Calculated properties

With r2SCAN, we obtain for Pd5Pt2Au (space group C2/m) a net magnetic moment μ of 0.14 μB per atom.

Calculations on CrFeSb4 (space group P2/m) with r2SCAN yield a net magnetic moment μ of 0.00 μB per atom.

Calculations on Li3PuCl7 (space group Cm) with r2SCAN+rVV10 yield a net magnetic moment μ of 0.36 μB per atom.

Calculations on La3Re3O11 (space group Pn-3) with PBEsol yield a net magnetic moment μ of 0.00 μB per atom.

Calculations on CrRh2Te4 (space group C2/m) with r2SCAN yield a net magnetic moment μ of 0.00 μB per atom.

With r2SCAN, we obtain for SrRu2Ge2 (space group I4/mmm) a net magnetic moment μ of 0.00 μB per atom.

Calculations on LaNiInRuO6 (space group P42) with r2SCAN+U yield a net magnetic moment μ of 0.00 μB per atom.

Calculations on filled skutterudite YbCo4P12 with r2SCAN yield a net magnetic moment μ of 0.05 μB per atom.

With r2SCAN, we obtain for Fe3Se8 (space group R-3) a net magnetic moment μ of 0.28 μB per atom.

With r2SCAN, we obtain for PuRhH3 (space group Pm-3m) a net magnetic moment μ of 1.13 μB per atom.

With PBEsol, we obtain for PrMn2GeSi (space group I4mm) a net magnetic moment μ of 1.03 μB per atom.

Calculations on Ti4CoBi2 (space group I4/mcm) with r2SCAN yield a net magnetic moment μ of 0.00 μB per atom.

Calculations on Tl2MnF4 (space group I4/mmm) with PBEsol yield a net magnetic moment μ of 0.71 μB per atom.

With r2SCAN+U, we obtain for Li3Mg2Ni2RuO8 (space group Cmm2) a net magnetic moment μ of 0.00 μB per atom.

With r2SCAN+rVV10, we obtain for Ra3SbO (space group Pm-3m) a net magnetic moment μ of 0.00 μB per atom.

With r2SCAN, we obtain for Ce2MgGe2 (space group P4/mbm) a net magnetic moment μ of 0.00 μB per atom.